Task: estimate the DFT (r2SCAN) result for pyrochlore La2Ir2O7.
Answer: g(EF) 0.38 per eV per atom

Task: estimate the DFT (r2SCAN) result for Y2Ir2Al in C2/c.
Answer: g(EF) 0.60 per eV per atom

Task: estimate the DFT (r2SCAN) result for Pa4OsRh3 in Pmm2.
Answer: g(EF) 1.11 per eV per atom

Task: estimate the DFT (r2SCAN) result for Sr6PdAu2N in P2_1/c.
Answer: g(EF) 0.63 per eV per atom

Q: What does DFT (r2SCAN) give for Sc2Cu5Al5 in Pmmm?
A: The g(EF) is 0.31 per eV per atom.

Q: What does DFT (r2SCAN) give for NaRhBi in P4/nmm?
A: The g(EF) is 0.75 per eV per atom.

Q: What does DFT (r2SCAN) give for LaRu2IrB2 in Cmmm?
A: The g(EF) is 0.52 per eV per atom.

Task: estimate the DFT (r2SCAN) result for ZrNiPd in C2/m.
Answer: g(EF) 0.64 per eV per atom

Q: What does DFT (r2SCAN) give for La2Pd4Zn3Sn in P-4m2?
A: The g(EF) is 0.57 per eV per atom.

Task: estimate the DFT (r2SCAN) result for LuZn12 in I4/mmm.
Answer: g(EF) 0.18 per eV per atom

Q: What does DFT (r2SCAN) give for Y8GeP3Se4 in R-3m?
A: The g(EF) is 0.31 per eV per atom.

Q: What does DFT (r2SCAN) give for Y3Rh4As4 in Immm?
A: The g(EF) is 0.38 per eV per atom.

Task: estimate the DFT (r2SCAN) result for Ba2SrAu2 in P4/mbm.
Answer: g(EF) 0.71 per eV per atom

Task: estimate the DFT (r2SCAN) result for La6SbO12 in R-3.
Answer: g(EF) 0.58 per eV per atom

Task: estimate the DFT (r2SCAN) result for Y8NiPd2 in C2/m.
Answer: g(EF) 0.89 per eV per atom

Q: What does DFT (r2SCAN) give for TiMnGaC in P-3m1?
A: The g(EF) is 0.26 per eV per atom.

Q: What does DFT (r2SCAN) give for Na3Cr2PaSe6 in C2/m?
A: The g(EF) is 0.26 per eV per atom.

Q: What does DFT (r2SCAN) give for Ti3ZnC in Pm-3m?
A: The g(EF) is 0.59 per eV per atom.

Task: estimate the DFT (r2SCAN) result for Li9Al4 in C2/m.
Answer: g(EF) 0.21 per eV per atom

Q: What does DFT (r2SCAN) give for Na6AgCl8 in Fm-3m?
A: The g(EF) is 0.42 per eV per atom.

Q: What does DFT (r2SCAN) give for CaIr2In9 in P6/mmm?
A: The g(EF) is 0.29 per eV per atom.

Task: estimate the DFT (r2SCAN) result for HfTaMoIr in F-43m.
Answer: g(EF) 0.20 per eV per atom

Task: estimate the DFT (r2SCAN) result for RhPdAuBi in F-43m.
Answer: g(EF) 0.74 per eV per atom

Task: estimate the DFT (r2SCAN) result for YRhAu2 in I4/mmm.
Answer: g(EF) 0.28 per eV per atom

Q: What does r2SCAN+rVV10 give for Zr2PI2 in P-3m1?
A: The g(EF) is 0.23 per eV per atom.

Q: What does DFT (r2SCAN) give for Hf2Zn2In in P4/mbm?
A: The g(EF) is 0.46 per eV per atom.

Task: estimate the DFT (r2SCAN) result for Re7B3 in P6_3mc.
Answer: g(EF) 0.47 per eV per atom

Q: What does DFT (r2SCAN) give for PdZn5 in Pmmn?
A: The g(EF) is 0.23 per eV per atom.

Q: What does DFT (r2SCAN) give for Ca5Pd2Ga in I4/mcm?
A: The g(EF) is 0.27 per eV per atom.

Q: What does DFT (r2SCAN) give for Y3TaB7 in Cmcm?
A: The g(EF) is 0.30 per eV per atom.

Q: What does r2SCAN+rVV10 give for MnPdTe3 in Pm?
A: The g(EF) is 0.41 per eV per atom.

Task: estimate the DFT (r2SCAN) result for Nb4GeC2S in P-6m2.
Answer: g(EF) 0.44 per eV per atom